DFT results

## AgMnInTe₃ [P1, No. 1], ε_biax = +3% in the (100) plane, all other strains zero
WC results
net magnetic moment μ: 0.00 Bohr magnetons per atom

## Ni₁₂Pt₂Si₇ [P6̄, No. 174]
r2SCAN results
ρλ figure of merit along the worst transport axis: 18.5 ×10⁻¹⁶ Ω m²

## FeNbF₆ [Fm3̄m, No. 225]
r2SCAN results
remark: doubtful: the run may have ended in a false, metastable or unconverged electronic or spin state
minimum optical phonon frequency ω_min at the Γ point (imaginary modes negative): -875.8 cm⁻¹

## scheelite-type LuVO₄
r2SCAN results
energy above the ground-state hull: 21 meV/atom
crystal binding energy relative to isolated atoms: 6.62 eV atom⁻¹
crystallographic density D_x: 7.09 g/cm^3
measured: LuVO4 (zircon type, I41/amd): density = 6.23 g/cm³